PET-OMAD-S (machine-learned potential) run on RbNa2BN2 (I4/mmm) finished: atomic volume = 16 Å3/atom
rVV10 run on AgCuO4S (I-4, no. 82) finished: atomic volume = 14 Å3/atom
r2SCAN+rVV10 run on C15H17AgN2O2S (P-1, no. 2) finished: atomic volume = 10 Å3/atom
r2SCAN run on LiO4SiY (P21/c, no. 14) finished: atomic volume = 12 Å3/atom